DFT results

Crystal; Space group; System; Functional; Remark; Result
GaAlF6; R-3; -; r2SCAN meta-GGA; without LO-TO splitting; ω_max(Γ) 681 1/cm
Ta3B2; P4/mbm; Ag dopant on a Ta site (Ag_{Ta}) (6-fold site), substituted fraction x = 1/24; HSE06 hybrid DFT; -; N(E) within ~0.4 eV of EF 0.238 states/eV per atom
RhPd2Bi4; C2/m; -; r2SCAN meta-GGA; -; E_form -0.2 eV atom⁻¹
HfNbGaC; Pm; -; MVS; -; N(E) within ~0.2 eV of EF 0.376 states/eV per atom